Simulation summary

Cu16 P24 Pt1 Te8 Ti20 (P-3m1, trigonal)
functional: r²SCAN
net moment: 0.00 μB/atom

Ni2 Pt1 Sc3 (P4/mmm, tetragonal)
functional: GGA-PBEsol
bulk modulus: 129 GPa